Formula, Symmetry, Method, Remark, Result
SiSn, "P6₃mc, hexagonal", LAK, -, unit cell volume (4 atoms) 113.6 Å³
MnAu4, I4/m, HSE, -, unit cell volume (10 atoms) 172.7 Å³
CoPtPd2Si4, Pm, MACE-MPA-0 (machine-learned potential), -, unit cell volume 113.0 Å³; number of atoms in the cell 8
Cu₂AlGaS₄, "I4̄, tetragonal", GGA-PBEsol, -, unit cell volume (16 atoms) 290.5 Å³
Hf₄SiC₂S, "P6̄m2, hexagonal", AM05, -, unit cell volume 118.8 Å³; number of atoms in the cell 8
SrCa3Ge2, Pmc21, GGA-PBEsol, -, unit cell volume 340.3 Å³; number of atoms in the cell 12; volume per atom 28.36 Å³
A15 Zr₃Sn, -, GGA-PBEsol, -, unit cell volume 172.3 Å³; number of formula units Z 2
nickel disilicide, "Fm3̄m, cubic", LDA, -, unit cell volume (Z = 4) 153.2 Å³; volume per atom 12.76 Å³
body-centered cubic tin, -, r²SCAN, -, unit cell volume (2 atoms) 53.73 Å³; volume per atom 26.86 Å³
Sc3HfCd4, P4/mmm, HSE03+SOC, -, unit cell volume 174.5 Å³; number of atoms in the cell 8
cubic Laves phase SrPd₂, -, GGA-PBE, -, unit cell volume (Z = 8) 499.6 Å³; volume per atom 20.82 Å³
B1 sodium fluoride, -, r²SCAN, -, unit cell volume (Z = 4) 96.96 Å³; volume per atom 12.12 Å³
rock-salt HfN, Fm-3m, MS2, -, unit cell volume (Z = 4) 91.72 Å³
Tl₂InCl₅, "C2/c, monoclinic", r²SCAN+rVV10, -, unit cell volume (Z = 4) 897.0 Å³
ilmenite-type lithium metaarsenate, -, r²SCAN, -, "unit cell volume (hexagonal axes, Z = 6) 284.7 Å³"
ScCu₈In₃, "R3m, rhombohedral", r²SCAN, -, "unit cell volume (hexagonal axes, 36 atoms) 523.4 Å³"
CuNCO, "P2₁/m, monoclinic", rev-vdW-DF2, doubtful, unit cell volume (Z = 2) 105.6 Å³; volume per atom 13.20 Å³
BiSF, "P3m1, trigonal", r²SCAN+rVV10, -, unit cell volume 60.02 Å³; number of formula units Z 1
MnCoRhSi, "F4̄3m, cubic", r²SCAN, -, unit cell volume 194.7 Å³; number of atoms in the cell 16
Sr₂AgAuAsPO₈, "Amm2, orthorhombic", r²SCAN0+SOC, -, unit cell volume 405.3 Å³; number of formula units Z 2
ZrTiHf₂O₈, "C222, orthorhombic", PET-MAD-S 1.6 (machine-learned potential), -, unit cell volume 323.0 Å³; number of formula units Z 2; volume per atom 13.46 Å³
Ni₂NbBO₆, "Pnma, orthorhombic", r²SCAN, -, unit cell volume 388.4 Å³; number of formula units Z 4
CsVCl₆, "C2/m, monoclinic", PET-OMAD-S (machine-learned potential), -, unit cell volume (16 atoms) 472.1 Å³
K₃MoBr₆, "Fm3̄m, cubic", r²SCAN, -, unit cell volume 1440 Å³; number of atoms in the cell 40
Zr₂SeS, "P3̄m1, trigonal", MACE-MPA-0 (machine-learned potential), -, unit cell volume (16 atoms) 302.5 Å³
KMnSe₂, "R3̄m, rhombohedral", r²SCAN, -, "unit cell volume (hexagonal axes, 12 atoms) 292.4 Å³; volume per atom 24.37 Å³"
Zr4Os5Al, P4/mmm, GGA-PBE, -, unit cell volume 169.5 Å³; number of formula units Z 1
ScZrCoIr, "F4̄3m, cubic", r²SCAN, -, unit cell volume 269.0 Å³; number of atoms in the cell 16
Pb₃SnTe₄, "P4/mmm, tetragonal", GGA-PBEsol, -, unit cell volume 261.6 Å³; number of atoms in the cell 8; volume per atom 32.70 Å³
Cs2SiAsP, P-1, r²SCAN+rVV10, -, unit cell volume 333.9 Å³; number of formula units Z 2; volume per atom 33.39 Å³
Rb₂KMnF₆, "I4/m, tetragonal", r²SCAN+U, -, unit cell volume (20 atoms) 345.4 Å³; volume per atom 17.27 Å³
chromium(II) chloride, "Pnnm, orthorhombic", MS2, -, unit cell volume (Z = 2) 142.3 Å³